Compound; Space group; Case; Functional; Result; experiment
trigonal Zn6S3Se2Te; P3m1; -; HSE06; average volume per atom 22.5 Å³/atom; -
CuTiVS4; Pmma; -; r2SCAN; formation energy per atom -1.20 eV atom⁻¹; -
BN; F-43m; -; r2SCAN; "mean onsite force constant of the boron atoms 529 N/m; mean onsite force constant of the nitrogen atoms 616 N/m"; -
TaMo2O6; P42/mnm; -; r2SCAN; B0 233 GPa; -
trigonal NiMgCs2Cl6; P-3m1; -; HSE06; largest unsigned sphere-projected magnetic moment among nickel sites 1.69 Bohr magnetons; -
monoclinic CrMnS4; C2/m; -; r²SCAN+rVV10; "shear modulus μ 26.5 GPa; modulus of elasticity in tension 67.5 GPa; ν 0.28; density ρ 3.72 g/cm³; incompressibility K 43.5 GPa; universal anisotropy index (5G_V/GR + KV/KR − 6) 2.3"; -
Fe2P-type Pd2Si; -; -; HSE06+D3; Debye characteristic temperature 362 K; Debye temperature 337 K (calorimetric, low-temperature specific heat)
trigonal NiAs2O6; P-31m; at 300 K; r²SCAN+U; "lattice heat conductivity 22 W/m-K; isotopically pure lattice thermal conductivity 23 W/m-K; lattice thermal conductivity at a crystallite size of 100 nm 13 W/m-K; phonon thermal diffusivity 7.8 mm²/s; constant-volume heat capacity 2.88 MJ/(m³ K); anharmonic phonon line width in % of frequency (heat-capacity-weighted average) 0.84"; -
monoclinic NpCeNa2Se4; P2/m; -; r²SCAN+rVV10; "nearest-neighbour bond length d(Np–Se) 2.94 angstrom; nearest-neighbour bond length d(Ce–Se) 2.97 angstrom; nearest-neighbour bond length d(Na–Se) 3.03 angstrom"; -
rhombohedral Sb4Se3; R-3m; -2% uniaxial strain along [1-100]; rev-vdW-DF2; average volume per atom 29.1 Å³/atom; -
orthorhombic CeCs2S3; Cmcm; -; r²SCAN+rVV10; average volume per atom 36.8 Å³/atom; -
RbLuPo2; R-3m; -; r²SCAN+rVV10; average volume per atom 38.0 Å³/atom; -